Compound & Symmetry & Functional & Remark & Result \\
\hline
Si5CGe4 & I-4m2 & PBE & - & cell volume 383.7 Å³; number of formula units Z 2 \\
V7Ni & I4/mmm & r2SCAN & - & cell volume V 205.1 Å³; number of formula units Z 2 \\
Pd$_4$Tl$_3$ & R$\bar{3}$ & PET-OMAD-S (machine-learned potential) & - & unit-cell volume (hexagonal axes) 761.7 Å³; number of atoms in the cell 42 \\
Zn$_3$MnO$_4$ & Pmn2$_1$ & r2SCAN+U & - & cell volume (Z = 2) 195.5 Å³ \\
HfZrC$_2$ & P4/mmm & r2SCAN & - & cell volume 51.03 Å³; number of formula units Z 1 \\
PaC2 & I4/mmm & r2SCAN & - & cell volume V 80.04 Å³; number of formula units Z 2; volume per atom 13.34 Å³ \\
NaLiPb$_2$F$_6$ & R3 & r2SCAN+rVV10 & - & unit cell volume (hexagonal axes) 408.6 Å³; number of formula units Z 3 \\
CoB & Pnma & HISS & - & unit cell volume (Z = 4) 58.17 Å³ \\
PbBeZn2Te4 & P3m1 & r2SCAN & - & unit-cell volume (8 atoms) 245.0 Å³ \\
Mn3Fe3Co & R3m & MEAM (force field) & not the ground state & cell volume V (hexagonal axes) 250.4 Å³; number of formula units Z 3; volume per atom 11.93 Å³ \\
Hf$_2$ZrSiO$_8$ & R3m & r2SCAN & - & unit-cell volume (hexagonal axes, 36 atoms) 364.5 Å³ \\
Cu$_2$MoCl$_6$ & R$\bar{3}$ & r2SCAN+D3(BJ) & - & volume of the conventional unit cell (hexagonal axes) 578.9 Å³; number of formula units Z 3; volume per atom 21.44 Å³ \\